DFT results

Ni2 Sn1 Y2 (space group Immm, No. 71) / a learned potential, quasi-harmonic to first order, at constant pressure, on a structure that the potential relaxed and DFT didn't / heat capacity at constant pressure at 300 K by a learned potential 122.0 J/(mol K)
Na2PdC2 (space group P-3m1) / a learned potential, quasi-harmonic to first order, at constant pressure, on a structure that the potential relaxed and DFT didn't / heat capacity at constant pressure at 300 K by a learned potential 105.5 J/(mol K)
Ge2 Lu1 Pd1 Rh1 (space group I-4m2, No. 119) / a learned potential, quasi-harmonic to first order, at constant pressure, on a structure that the potential relaxed and DFT didn't / heat capacity at constant pressure at 300 K by a learned potential 121.0 J/(mol K)
N2 O2 P1 Ta1 (space group I4_1md, No. 109) / a learned potential, quasi-harmonic to first order, at constant pressure, on a structure that the potential relaxed and DFT didn't / heat capacity at constant pressure at 300 K by a learned potential 93.6 J/(mol K)
B2 Ge1 Ir5 Zn2 (space group P4/mbm, No. 127) / a learned potential, quasi-harmonic to first order, at constant pressure, on a structure that the potential relaxed and DFT didn't / heat capacity at constant pressure at 300 K by a learned potential 225 J/(mol K)
Cu1 Nd1 O2 (space group R-3m, No. 166) / PET-OMat, quasi-harmonic to first order, at constant pressure (on a structure that the potential relaxed and DFT didn't) / heat capacity at constant pressure at 300 K by a learned potential 84.4 J/(mol K)
In2 S3 (space group Pbcn, No. 60) / a learned potential, quasi-harmonic to first order, at constant pressure, on a structure that the potential relaxed and DFT didn't / heat capacity at constant pressure at 300 K by a learned potential 115.5 J/(mol K); vs expt.: In2 S3 (I41/amd): heat capacity = 118 J/(mol K) (298.15 K)
A15 Zr3Sn / a learned potential, quasi-harmonic to first order, at constant pressure, on a structure that the potential relaxed and DFT didn't / heat capacity at constant pressure at 300 K by a learned potential 98.0 J/(mol K)
ZrAuAl (space group F-43m) / PET-OMAD, quasi-harmonic to first order, at constant pressure (on a structure that the potential relaxed and DFT didn't) / heat capacity at constant pressure at 300 K by a learned potential 70.2 J/(mol K)
Cu6 Mg1 Pr2 (space group C2/m, No. 12) / a learned potential, quasi-harmonic to first order, at constant pressure, on a structure that the potential relaxed and DFT didn't / heat capacity at constant pressure at 300 K by a learned potential 221.4 J/(mol K)
Re1 Si2 W2 (space group P4/mbm, No. 127) / PET-OMat, quasi-harmonic to first order, at constant pressure (on a structure that the potential relaxed and DFT didn't) / heat capacity at constant pressure at 300 K by a learned potential 111.0 J/(mol K)
MgPd6CuB (space group F-43m) / a learned potential, quasi-harmonic to first order, at constant pressure, on a structure that the potential relaxed and DFT didn't / heat capacity at constant pressure at 300 K by a learned potential 207.9 J/(mol K)
As1 Cd3 I3 (space group Pmm2, No. 25) / a learned potential, quasi-harmonic to first order, at constant pressure, on a structure that the potential relaxed and DFT didn't / heat capacity at constant pressure at 300 K by a learned potential 171.5 J/(mol K)
C1 Re3 (space group P6_3/mmc, No. 194) / a learned potential, quasi-harmonic to first order, at constant pressure, on a structure that the potential relaxed and DFT didn't / heat capacity at constant pressure at 300 K by a learned potential 86.0 J/(mol K)
Er1 Ga3 Mg1 (space group Imma, No. 74) / a learned potential, quasi-harmonic to first order, at constant pressure, on a structure that the potential relaxed and DFT didn't / heat capacity at constant pressure at 300 K by a learned potential 122.5 J/(mol K)
Dy2NiAs2 (space group R-3m) / PET-OMat, quasi-harmonic to first order, at constant pressure (on a structure that the potential relaxed and DFT didn't) / heat capacity at constant pressure at 300 K by a learned potential 121.5 J/(mol K)
Ga3 Li1 Pd2 (space group P-3m1, No. 164) / a learned potential, quasi-harmonic to first order, at constant pressure, on a structure that the potential relaxed and DFT didn't / heat capacity at constant pressure at 300 K by a learned potential 145.2 J/(mol K)
Ga3 H1 Mo2 Ti3 (space group P6_3/mcm, No. 193) / a learned potential, quasi-harmonic to first order, at constant pressure, on a structure that the potential relaxed and DFT didn't / heat capacity at constant pressure at 300 K by a learned potential 203.4 J/(mol K)
Cu8 P1 (space group I4/mmm, No. 139) / a learned potential, quasi-harmonic to first order, at constant pressure, on a structure that the potential relaxed and DFT didn't / heat capacity at constant pressure at 300 K by a learned potential 221.4 J/(mol K)
H1 Ir3 Ti2 Zr3 (space group P6_3/mcm, No. 193) / a learned potential, quasi-harmonic to first order, at constant pressure, on a structure that the potential relaxed and DFT didn't / heat capacity at constant pressure at 300 K by a learned potential 202.5 J/(mol K)
Ge4 Pd3 Sr2 (space group Cmcm, No. 63) / a learned potential, quasi-harmonic to first order, at constant pressure, on a structure that the potential relaxed and DFT didn't / heat capacity at constant pressure at 300 K by a learned potential 221.4 J/(mol K)
B3 Na1 O5 (space group P2_1, No. 4) / a learned potential, quasi-harmonic to first order, at constant pressure, on a structure that the potential relaxed and DFT didn't / heat capacity at constant pressure at 300 K by a learned potential 119.7 J/(mol K); vs expt.: Na2B6O10 (phase not stated): heat capacity = 243.51 J/(mol K) (single crystal, 298.15 K, drop calorimetry)
Mg1 Ni2 O4 (space group P2/m, No. 10) / PET-OMat, quasi-harmonic to first order, at constant pressure, on a structure that the potential relaxed and DFT didn't / heat capacity at constant pressure at 300 K by a learned potential 130.2 J/(mol K)
Ce1 F4 La1 Te1 (space group P6_3mc, No. 186) / a learned potential, quasi-harmonic to first order, at constant pressure, on a structure that the potential relaxed and DFT didn't / heat capacity at constant pressure at 300 K by a learned potential 161.7 J/(mol K)
Ca1 Ge1 Os1 Si1 (space group Cmcm, No. 63) / PET-OMAD, quasi-harmonic to first order, at constant pressure (on a structure that the potential relaxed and DFT didn't) / heat capacity at constant pressure at 300 K by a learned potential 92.4 J/(mol K)
B2 C2 Mg1 (space group Pnnm, No. 58) / PET-OMAD, quasi-harmonic to first order, at constant pressure (on a structure that the potential relaxed and DFT didn't) / heat capacity at constant pressure at 300 K by a learned potential 65.0 J/(mol K)
Li2Mg4Hf9N14 (space group P-3m1) / a learned potential, quasi-harmonic to first order, at constant pressure, on a structure that the potential relaxed and DFT didn't / heat capacity at constant pressure at 300 K by a learned potential 557 J/(mol K)
Ce3TiBi5 (space group P63/mcm) / a learned potential, quasi-harmonic to first order, at constant pressure, on a structure that the potential relaxed and DFT didn't / heat capacity at constant pressure at 300 K by a learned potential 225.0 J/(mol K)
Ca3 Mg1 (space group Pm-3m, No. 221) / PET-OMAD, quasi-harmonic to first order, at constant pressure (on a structure that the potential relaxed and DFT didn't) / heat capacity at constant pressure at 300 K by a learned potential 99.6 J/(mol K)
Ba3 Hg3 Tb1 Tl1 (space group P4mm, No. 99) / a learned potential, quasi-harmonic to first order, at constant pressure, on a structure that the potential relaxed and DFT didn't / heat capacity at constant pressure at 300 K by a learned potential 201.6 J/(mol K)
As2 Ni2 Pr1 (space group P4/nmm, No. 129) / a learned potential, quasi-harmonic to first order, at constant pressure, on a structure that the potential relaxed and DFT didn't / heat capacity at constant pressure at 300 K by a learned potential 120.5 J/(mol K)
Pa3 Ru3 Th4 (space group P6_3mc, No. 186) / PET-OMat, quasi-harmonic to first order, at constant pressure, on a structure that the potential relaxed and DFT didn't / heat capacity at constant pressure at 300 K by a learned potential 250 J/(mol K)